Al2TiO5 (aluminum titanate) (space group Cmc21, No. 36) / DFT (r2SCAN) / average partial charge on aluminum by Bader partitioning 2.59 e / average partial charge on titanium by Bader partitioning 2.35 e / average partial charge on oxygen by Bader partitioning -1.51 e
GeVTe3 (space group R-3, No. 148) / r2SCAN+rVV10 / average partial charge on germanium by Bader partitioning 0.31 e / average partial charge on vanadium by Bader partitioning 1.19 e / average partial charge on tellurium by Bader partitioning -0.50 e
ZrPtSi3 (space group P2/m, No. 10) / DFT (r2SCAN) / average partial charge on zirconium by Bader partitioning 1.62 e / average partial charge on platinum by Bader partitioning -2.45 e / average partial charge on silicon by Bader partitioning 0.28 e
ordered Mg0.5Cd0.5Br2 (space group R-3m, No. 166) / r2SCAN+rVV10 / average partial charge on magnesium by Bader partitioning 1.71 e / average partial charge on cadmium by Bader partitioning 1.07 e / average partial charge on bromine by Bader partitioning -0.70 e
La2Pd4AuP3 (space group P-4m2, No. 115) / DFT (r2SCAN) / average partial charge on lanthanum by Bader partitioning 1.68 e / average partial charge on palladium by Bader partitioning -0.34 e / average partial charge on gold by Bader partitioning -0.44 e / average partial charge on phosphorus by Bader partitioning -0.52 e
CoRh3Zn2 (space group P4/mmm) / DFT (r2SCAN) / average partial charge on cobalt by Bader partitioning 0.50 e / average partial charge on rhodium by Bader partitioning -0.46 e / average partial charge on zinc by Bader partitioning 0.44 e
Mo2O2(PO4)(P2O7) (space group P21/c, No. 14) / r2SCAN+U / average partial charge on molybdenum by Bader partitioning 2.84 e / average partial charge on phosphorus by Bader partitioning 3.91 e / average partial charge on oxygen by Bader partitioning -1.34 e
EuAl (space group Pmmn, No. 59) / DFT (r2SCAN) / average partial charge on europium by Bader partitioning 0.97 e / average partial charge on aluminum by Bader partitioning -0.97 e